Simulation summary

MnCoAl intermetallic (I4mm); GGA-PBEsol; magnetic moment 2.90 μB/formula unit
GaVCGe (P3m1); GGA-PBE (remark: another spin order may be lower); magnetic moment 0.89 μB/formula unit